We ran r2SCAN, with a whole hole on (HF)4(ClF) (Cm) (element: Cl, hole: whole) and found that its first inflection point of the Cl K-edge with a full core hole is 2821.6 eV, its photon energy of the first Cl K-edge NEXAFS peak (FCH) is 2822.0 eV, its full-core-hole (FCH) Cl 1s photoabsorption cross section at the lowest-energy peak is 0.477 Mb and its position of the chlorine K-edge absorption maximum in the full core-hole (FCH) approximation is 2822.0 eV.